Compound  Symmetry  Functional  Result  expt.
triclinic In2(SO4)3·5H2O  P-1, No. 2  r2SCAN+rVV10 shifted to the HSE06 gap  refractive index for 589 nm light polarised at an angle of 24° to the a-axis 1.57; refractive index (589 nm, 21° from c) 1.57; 589 nm refractive index along an indicatrix axis inclined at 24° to b 1.58  -
monoclinic Dy2O3  -  r2SCAN shifted to the HSE06 gap  refractive index for 589 nm light polarised at an angle of 11° to the a-axis 1.96; refractive index (589 nm, 21° from c) 2.00; n (E ∥ b, λ = 589 nm) 2.01  refractive index 2.035 (B-type, at 589 nm, only one index listed)
monoclinic Ag3UI2Cl6  C2/m, No. 12  r2SCAN+U shifted to the HSE06 gap  refractive index for 589 nm light polarised at an angle of 31° to the a-axis 2.29; n (E ∥ b, λ = 589 nm) 2.59; refractive index (589 nm, 38° from c) 2.79  -
monoclinic CsSrAsSe4  P2_1/m, No. 11  r2SCAN+rVV10 shifted to the HSE06 gap  refractive index (589 nm, 43° from c) 2.32; refractive index for 589 nm light polarised at an angle of 24° to the a-axis 2.49; n (E ∥ b, λ = 589 nm) 2.68  -
orthorhombic Na2PbNpF8  Pmmm, No. 47  r2SCAN shifted to the HSE06 gap  refractive index n along [100] at λ = 589 nm 1.60; n (E ∥ b, λ = 589 nm) 1.58; refractive index along the c axis at 589 nm 1.62  -
rhombohedral CrMoF6  R-3, No. 148  r2SCAN+U shifted to the HSE06 gap  real part of the refractive index at 589 nm with the electric field perpendicular to c 1.66; refractive index along the c axis at 589 nm 1.68  -
Li4Ge5O12  P-1  r2SCAN shifted to the HSE06 gap  refractive index for 589 nm light polarised at an angle of 21° to the a-axis 1.77; index of refraction at 589 nm for polarization perpendicular to the ac-plane 1.80; refractive index (589 nm, 33° from c) 1.82  -
tetragonal NaPuMoO4(SO4)  I-4, No. 82  r2SCAN shifted to the HSE06 gap  real part of the refractive index at 589 nm with the electric field perpendicular to c 1.92; refractive index along the c axis at 589 nm 1.98  -